DFT results

HSE06 hybrid DFT run on BaCuSi in P63/mmc finished: electronic DOS in a window of about ±0.2 eV centered on the Fermi energy = 0.540 states/eV per atom
r2SCAN+rVV10 run on BaGeSe2 in Pmc21, no. 26 finished: average QTAIM atomic volume of Ba = 25.9 Å³, average QTAIM atomic volume of Ge = 22.5 Å³, average QTAIM atomic volume of Se = 33.3 Å³